Computed values

compound & symmetry & functional & square root of the c-axis mean-square displacement (MSD) of Ca at 298 K [Å] & Ca RMS displacement ⊥ c at 298 K [Å] & square root of the c-axis mean-square displacement (MSD) of La at 298 K [Å] & La RMS displacement ⊥ c at 298 K [Å] & square root of the c-axis mean-square displacement (MSD) of As at 298 K [Å] & As RMS displacement ⊥ c at 298 K [Å] \\
\hline
CaLaAsSe & R3m & r²SCAN+rVV10 & 0.091 & 0.098 & 0.088 & 0.081 & 0.089 & 0.084 \\